{"compound": "LaGaSi", "space_group": "I41md", "method": "r²SCAN", "volume of the conventional unit cell [Å³]": 269.2, "number of atoms in the cell": 12}
{"compound": "Ca3GeS", "space_group": "Imma", "method": "LDA", "conventional cell volume [Å³]": 542.2, "number of formula units Z": 4, "volume per atom [Å³]": 27.11}
{"compound": "InAl4N2As3", "space_group": "R3m", "method": "r²SCAN", "unit-cell volume (hexagonal axes) [Å³]": 552.7, "number of atoms in the cell": 30, "volume per atom [Å³]": 18.42}
{"compound": "CaNi2In2", "space_group": "C2/m", "method": "MACE-MPA-0 (machine-learned potential)", "volume of the conventional unit cell [Å³]": 208.1, "number of formula units Z": 2}